DFT results

Within DFT-r2SCAN, Cu3Se2 in #155 is found to have a hydrostatic bulk modulus of 71.9 GPa.
Within r2SCAN+rVV10, Na3Ba3BiAs2 in #189 is found to have a hydrostatic bulk modulus of 31.6 GPa.